First-principles data

r2SCAN gives amorphous Ni50B34W10Ta6 (remark: a learned potential made the glass; not converged) a Seebeck coefficient (300 K) of 6.1 uV/K.
r2SCAN gives amorphous Zr67W28Al5 (remark: a learned potential made the glass; some cells are partly ordered; not converged) a Seebeck coefficient (300 K) of 2.1 uV/K.
r2SCAN gives amorphous Zr73W27 (remark: a learned potential made the glass; not converged) a Seebeck coefficient (300 K) of 1.1 uV/K.
r2SCAN predicts that amorphous Mo25Zr75 (remark: a learned potential made the glass; not converged) has a Seebeck coefficient (300 K) of 1.7 uV/K.